First-principles data

α-aluminium oxide in R-3c, rhombohedral, Zn substituting for Al paired with Ge substituting for Al | hybrid DFT (HSE06) | net spin magnetic moment m_s at defect charge +2: 2 μ_B | net spin magnetic moment m_s at defect charge +1: 1 μ_B | net spin magnetic moment m_s at defect charge 0: 0 μ_B | net spin magnetic moment m_s at defect charge -2: 0 μ_B
gallium mononitride, N vacancy paired with O substituting for N | hybrid DFT (HSE06) | net spin magnetic moment m_s at defect charge +4: 0 μ_B | net spin magnetic moment m_s at defect charge +2: 0 μ_B | net spin magnetic moment m_s at defect charge +1: 1 μ_B | net spin magnetic moment m_s at defect charge 0: 0 μ_B